compound & space group & case & method & result \\
\hline
monoclinic Ca$_{3}$Ni$_{2}$Ga$_{4}$ & C2/m, no. 12 & - & r2SCAN meta-GGA & E above hull 69 meV per atom; cohesive energy of the solid 3.45 eV atom⁻¹; DOS at E$_{F}$ 0.55 per eV per atom; bare Sommerfeld coefficient 11.61 mJ/(mol K²); density 4.72 g/cm³ \\
tetragonal SrScAs & P4/nmm, no. 129 & - & r2SCAN+rVV10 & E above hull 86 meV per atom; cohesive energy of the solid 4.13 eV atom⁻¹; DOS at E$_{F}$ 0.56 per eV per atom; bare Sommerfeld coefficient 3.96 mJ/(mol K²); density 3.92 g/cm³ \\
Zn₂Rh₄HfMg & P4/mmm & - & r2SCAN meta-GGA & E above hull 1 meV per atom; cohesive energy of the solid 4.82 eV atom⁻¹; DOS at E$_{F}$ 0.34 per eV per atom; bare Sommerfeld coefficient 6.48 mJ/(mol K²); density 10.66 g/cm³; energy of formation including the spin-orbit interaction -0.718 eV atom⁻¹ \\
Ag4MnTe4 & I-42m & - & r2SCAN+rVV10 & vibrational entropy at 50 K 104.4 J/(mol K); vibrational entropy at 100 K 213.3 J/(mol K); vibrational entropy at 200 K 352.8 J/(mol K); vibrational entropy at 298 K 439.2 J/(mol K); vibrational entropy at 600 K 594.0 J/(mol K); vibrational entropy at 1000 K 708.3 J/(mol K) \\
rhombohedral In$_{2}$AlO$_{4}$ & R$\bar{3}$m, no. 166 & - & PET-MAD, harmonic, on a structure that the potential relaxed and DFT didn't & MLIP ratio of the top to the bottom of the first phonon gap (1 if gapless) 1; ZPE (MLIP) 68.8 meV per atom; harmonic lattice entropy at 298 K from ML force field phonons 131.6 J/(mol K) \\
cubic Nb$_{3}$Ir & Pm$\bar{3}$n, no. 223 & -1% uniaxial strain along [111] & PBEsol+DMFT & electronic heat capacity coefficient 8.144 mJ/(mol K²) \\
orthorhombic ZnBeSe$_{2}$ & Pmn2$_{1}$, no. 31 & - & r2SCAN meta-GGA & vibrational entropy at 50 K 11.6 J/(mol K); vibrational entropy at 100 K 36.8 J/(mol K); vibrational entropy at 200 K 82.0 J/(mol K); vibrational entropy at 298 K 115.2 J/(mol K); vibrational entropy at 600 K 180.4 J/(mol K); vibrational entropy at 1000 K 230.0 J/(mol K) \\
cubic LaPd$_{4}$Si$_{12}$ & Im$\bar{3}$, no. 204 & - & r2SCAN meta-GGA & E above hull 166 meV per atom; cohesive energy of the solid 4.73 eV atom⁻¹; DOS at E$_{F}$ 0.51 per eV per atom; bare Sommerfeld coefficient 20.4 mJ/(mol K²); density 5.10 g/cm³ \\